Simulation summary

| formula | space group | case | functional | result | measured |
|---|---|---|---|---|---|
| HfO₂ | P4₂/nmc, No. 137 | neutral hafnium vacancy, supercell size: 24 atoms | DFT-PBEsol | largest spin moment on one atom 0.547 μB | - |
| MoPoO4(SO4) | P3m1 | - | r2SCAN+D4 | calculated least direct gap 2.85 eV | - |
| spinel CuIn₅S₈ | - | - | r2SCAN+rVV10 | density 4.87 g/cm³; energy above competing phases -15 meV/atom; cohesive energy 3.75 eV/atom | Cu0.5In2.5S4 (alloy, spinel, Fd-3m): density = 4.85 g/cm³ (X-ray density) |
| 3R-MoS₂ | - | isolated sheet, 2L | PET-OMAD-S+D3(BJ) (machine-learned potential) | cleavage energy 0.91 J/m2 | - |
| AgGaSiSe₄ | I4̄, No. 82 | - | hybrid DFT (HSE06) | calculated band gap 2.72 eV | AgGaSiSe4 (orthorhombic): band gap = 2.63 eV |
| KCu(OH)2 | P21/c | (001) surface | r2SCAN+rVV10 | surface ionization energy 4.08 eV | - |
| tetragonal CaC₂ | - | under uniaxial strain of +3% in the [110] direction | PW91 | energy relative to the unstrained cell 3.537 meV/atom; uniaxial stress, positive in tension 2.374 GPa | - |
| NiSi₄ | R3̄m, No. 166 | - | DFT (r2SCAN) | formation energy -0.18 eV/atom | - |